Computed values

| compound | symmetry | functional | remark | result |
|---|---|---|---|---|
| rutile O2Ti | - | PET-MAD-S 1.6+D3(BJ) (machine-learned potential) | - | cell volume 61.87 Å³; number of formula units Z 2 |
| Ti3WZn2 | P4/mmm | BLYP | - | cell volume 99.16 Å³; number of atoms in the cell 6 |
| CdCo3O4 | P-4m2, tetragonal | rev-vdW-DF2 | not the ground state | cell volume (8 atoms) 98.44 Å³ |
| A15 GeTa3 | Pm-3n, cubic | DFT (r2SCAN) | - | cell volume (8 atoms) 136.3 Å³ |
| CuGaTe2 | R-3m, rhombohedral | PET-OMat-S (machine-learned potential) | - | cell volume (hexagonal axes, 12 atoms) 276.5 Å³; volume per atom 23.04 Å³ |
| zinc blende OZn | - | MACE-MPA-0+D3(BJ) (machine-learned potential) | - | cell volume (8 atoms) 97.28 Å³; volume per atom 12.16 Å³ |
| HfOS | P4/nmm, tetragonal | PET-OMat-S+D3(BJ) (machine-learned potential) | - | cell volume 79.38 Å³; number of atoms in the cell 6 |
| BaFe2N4Sr2 | P-1, triclinic | DFT (r2SCAN) | - | cell volume (54 atoms) 992.5 Å³; volume per atom 18.38 Å³ |